Computed values

With r²SCAN with independent particles and r²SCANh's gap, at long wavelengths, we obtain for layered lithium niobite (gap: own, wavelength: 589, thickness: 500) a n(0) (IPA) of 2.786 and an independent-particle birefringence Δn in the long-wavelength limit of 0.955.
Calculations on Ti12O23(O2) (Cm) (gap: HSE06, wavelength: 589, thickness: 500) with r²SCAN with independent particles and HSE06's gap, at long wavelengths yield a n(0) (IPA) of 2.22 and an independent-particle birefringence Δn in the long-wavelength limit of 0.071.
Calculations on Cs2IrOCl5 (Cmcm) (gap: HSE06, wavelength: 589, thickness: 500) with r²SCAN with independent particles and HSE06's gap, at long wavelengths yield a n(0) (IPA) of 1.85 and an independent-particle birefringence Δn in the long-wavelength limit of 0.063.